Computed values

CaMn4Se8 in R-3m was studied in r²SCAN+SOC, where its total spin magnetisation (μ₀M_spin) equals 0.50 T.

Within r²SCAN+U+rVV10, MoF₄ (molybdenum fluoride) in P1 is found to have an average Mo vibrational frequency ωav of 262 1/cm and an average F vibrational frequency ωav of 340 1/cm.

Ra₃Ta₄O₁₂ (radium tantalum oxide) in Im3̄m was studied in r2SCAN, where its theoretical bandgap equals 0.0 eV.

AuAlS₂ (gold aluminum sulfide) in Cc was studied in r2SCAN, where its theoretical bandgap equals 1.7 eV.

Within HSE06, Ag₃CdCl₈ (silver cadmium chloride) in C2/m is found to have a maximum absolute local magnetic moment on Ag (atomic-sphere integration) of 0.42 μB and a maximum absolute local magnetic moment on Cl (atomic-sphere integration) of 0.26 μB.

Within r2SCAN, La3AgIn2 in P4/mmm is found to have a ⟨ε2^inter⟩ (800–2500 nm) of 35.

TlCu3S3 in Pm-3n was studied in r2SCAN, where its intraband plasma frequency equals 2.66 eV, its r.m.s. Fermi speed equals 2.76 ×10⁵ m/s and its ρ0λ product equals 22.7 ×10⁻¹⁶ Ω m².

Within r²SCAN+U shifted to the HSE06 gap, FeIn3Ti2O10 in P21 is found to have an index of refraction at 589 nm for light polarized perpendicular to the ab-plane of 2.22, a b-axis refractive index at 589 nm of 2.26 and a na(589 nm) of 2.36.

Within PBEsol, the (001) face of SrAgVTe₃ (strontium silver vanadium telluride) in P2₁/m (9.4 Å slab) is found to have a density of electronic states g(E) within roughly 0.2 eV on either side of the Fermi level of 0.526 states/eV per atom, a spin polarisation near the Fermi level of 99.94 % and a highest spin moment of any atom of 2.061 μB.

Within HSE06, Na₃S₈Sc₃Te in R3̄m is found to have a theoretical bandgap of 2.3 eV.

GaPO₄(0001) covered by hexagonal Co(0001) was studied in r²SCAN+rVV10 with HSE06 band edges (remark: this method failed a lab check: a barrier's change between two metals on one substrate), where its electron injection barrier equals 2.27 eV and its hole injection barrier equals 4.44 eV.

Within r²SCAN shifted to the HSE06 gap+SOC, PbS (lead sulfide) in Pnma is found to have a theoretical absorption onset energy minus bandgap of 0.18 eV, an optical absorption edge at 10 μm⁻¹ (direct transitions only) of 1.81 eV, an α_direct at λ = 589 nm of 20 per μm and an ideal solar cell efficiency for a 0.5 μm thick absorber with direct absorption only of 28.4 %.

Within r2SCAN, K₃YIr₂O₉ (potassium yttrium iridium oxide) in P6₃/mmc is found to have a mean atomic volume of 15 Å3/atom.

Within LDA, a 2D slab of NbMoSe₄ (niobium molybdenum selenide) in C2/m (1 layer thick) is found to have a work function of 5.8 eV.

The (001) face of intermetallic Ta₁₃Ir₁₂Cu₂ in I4/mmm was studied in r2SCAN, where its specific surface energy equals 1.8 J/m^2.

Interstitial Ag in amorphous AlN (mean over sites) was studied in HSE06 (remark: this method missed its lab check in oxides; a learned potential made the glass), where its vertical transition level (+2 → +1) relative to the valence band maximum equals 0.81 eV and its Ec − E_vert(+2→+1) equals 2.73 eV.